DFT results

With r²SCAN, we obtain for Y3ScRu8 [R3m] an electrons per atom (filled shells, Y 4d) of 2.1, a band centre from the Fermi level (filled shells, Y 4d) of -2.24 eV, an electrons per atom (filled shells, Sc 3d) of 1.7, a band centre from the Fermi level (filled shells, Sc 3d) of -1.94 eV, an electrons per atom (filled shells, Ru 4d) of 7.3 and a band centre from the Fermi level (filled shells, Ru 4d) of -2.49 eV.